First-principles data

| Crystal | Symmetry | System | Functional | Remark | Result |
|---|---|---|---|---|---|
| NbNiRhCu | I-4m2 | - | r²SCAN | - | shear modulus 81.2 GPa; Young's modulus 217 GPa; Poisson ratio 0.34; density 9.93 g/cm³; hydrostatic bulk modulus 225 GPa; universal anisotropy index 1.1 |
| monoclinic B1 Br1 Cl1 I1 | P2_1/m | - | HSE06+D3 | - | theoretical smallest direct gap 4.706 eV |
| rhombohedral F6 In1 Sc1 | R-3 | free holes | HSE06+SOC | The holes are so heavy that they may hop rather than move in bands, which the calculation assumes | Seebeck coefficient at 900 K (doping 1e+18 per cm³) 931 μV/K; Seebeck coefficient at 900 K (doping 1e+19 per cm³) 733 μV/K; Seebeck coefficient at 900 K (doping 1e+20 per cm³) 534 μV/K; Seebeck coefficient at 900 K (doping 1e+21 per cm³) 336 μV/K |
| Ag2CdSiTe4 | I-4 | - | r²SCAN | - | bulk modulus 44 GPa |